First-principles data

* Mo<sub>3</sub>WSe<sub>8</sub> (P-6m2), molybdenum vacancy, Wyckoff site 2h, x = 1/3, y = 2/3, z = 0.25: r²SCAN+rVV10 with HSE06 band edges emission linewidth at 300 K for electron capture by the 0 charge state 0.20 eV
* C<sub>7</sub>H<sub>3</sub>Li<sub>2</sub>NO<sub>4</sub> (C2/c): r²SCAN+rVV10 shifted to the HSE06 gap n (λ = 589 nm, E at 52° to a) 1.50, refractive index n<sub>b</sub> at 589 nm 1.81, n (λ = 589 nm, E at 33° to c) 1.86